plutonium diantimonide (space group Cmce), (001) surface, outermost layer Sb, subsurface Pu; r2SCAN+rVV10; γ_surf 0.9 J m⁻²
Mn2FeNi (space group I-4m2); r2SCAN (remark: doubtful: a reported test of magnetic order or of stability may not show what is said of it); highest spin magnetic moment among all atomic sites 3.644 Bohr magnetons